{"compound": "Ba2Sr2Ca3", "space_group": "R-3m", "method": "HSE06", "density of states within about 0.4 eV of the Fermi level [states/eV per atom]": 1.208}
{"compound": "Y3Pd2Sn3", "space_group": "P31m", "system": "Cd substituting for Pd, 1 in 6", "method": "HSE06", "remark": "doubtful: the cells may differ in a second way, such as a distortion that only some of them made, so their differences needn't come from the stated change", "density of states within about 0.4 eV of the Fermi level [states/eV per atom]": 0.369}